Calculated properties

CaHf(BO3)2 (R-3) was studied in r2SCAN, quasi-harmonic to first order, at constant pressure, with the electrons' part, if any, where its constant-pressure heat capacity Cp at 300 K computed with the r2SCAN functional equals 161 J/(mol K).

ordered Mg₀.₅Zn₀.₅O (No. 26) was studied in r2SCAN, quasi-harmonic to first order, at constant pressure, with the electrons' part, if any, where its constant-pressure heat capacity Cp at 300 K computed with the r2SCAN functional equals 38.4 J/(mol K).

Hf₆C₂N₅ (No. 12) was studied in r2SCAN, quasi-harmonic to first order, at constant pressure, with the electrons' part, if any, where its constant-pressure heat capacity Cp at 300 K computed with the r2SCAN functional equals 256 J/(mol K).

Within r2SCAN+rVV10, quasi-harmonic to first order, at constant pressure, with the electrons' part, if any, Bi₄As₂Se₃ (No. 164) is found to have a constant-pressure heat capacity Cp at 300 K computed with the r2SCAN functional of 224.1 J/(mol K).

Within r2SCAN, quasi-harmonic to first order, at constant pressure, with the electrons' part, if any, MgNi₃P₂ (No. 12) is found to have a constant-pressure heat capacity Cp at 300 K computed with the r2SCAN functional of 138.0 J/(mol K).

Nd₂CoGe₂ (No. 12) was studied in r2SCAN, quasi-harmonic to first order, at constant pressure, with the electrons' part, if any, where its constant-pressure heat capacity Cp at 300 K computed with the r2SCAN functional equals 123.5 J/(mol K).

YIn₃S₆ (No. 11) was studied in r2SCAN+rVV10, quasi-harmonic to first order, at constant pressure, with the electrons' part, if any, where its constant-pressure heat capacity Cp at 300 K computed with the r2SCAN functional equals 233 J/(mol K).

Within r2SCAN, quasi-harmonic to first order, at constant pressure, with the electrons' part, if any, Sc₂IrO₆ (No. 136) is found to have a constant-pressure heat capacity Cp at 300 K computed with the r2SCAN functional of 171.0 J/(mol K).